Calculated properties

Ti8Sn16O47S (space group Amm2, #38)
functional: DFT-HSE06
ΔEf: -2.1 eV/atom

Zr3NiAgCuAl3 (space group P-6, #174)
functional: vdW-DF-C09
ΔEf: -0.5 eV/atom

CuAl2Se3I (space group Cm, #8)
functional: DFT (LDA)
ΔEf: -0.8 eV/atom

La2Ni4PdAs3 (space group P-4m2, #115)
functional: DFT-r2SCAN
ΔEf: -0.8 eV/atom

Li2CuSbS4 (space group I-42m, #121)
functional: DFT-r2SCAN
ΔEf: -0.8 eV/atom

Pd2AuSn4 (space group C2/m)
functional: DFT-r2SCAN
ΔEf: -0.3 eV/atom

Ba2In2O5 (space group Pnma)
functional: r2SCAN+U
ΔEf: -2.4 eV/atom

Ca4GeBr4 (space group C2/m)
functional: r2SCAN+rVV10
ΔEf: -1.8 eV/atom

Y2CuPd (space group Fm-3m, #225)
functional: PET-MAD-S 1.6 (machine-learned potential)
ΔEf: -0.6 eV/atom

NiCoSnO5 (space group Cc, #9)
functional: r2SCAN+U+rVV10
ΔEf: -1.3 eV/atom

ZnFeI4 (space group I-4, #82)
functional: r2SCAN+U+rVV10
ΔEf: -0.5 eV/atom

TaCoRuRh (space group Pmmm, #47)
functional: DFT-r2SCAN
ΔEf: -0.3 eV/atom

Cs2KMoF6 (space group Fm-3m, #225)
functional: r2SCAN+U
ΔEf: -3.0 eV/atom

Na2SrUS4 (space group I-4m2, #119)
functional: DFT-r2SCAN
ΔEf: -1.9 eV/atom

calcium cyanate (space group R3c, #161)
functional: DFT-r2SCAN
ΔEf: -1.4 eV/atom

FeSi-type rhenium monosilicide
functional: DFT-HSE06
remark: doubtful: it includes the strain energy of another functional's geometry
ΔEf: -0.4 eV/atom
observed: formation enthalpy -42.6 kJ/mol (298 K)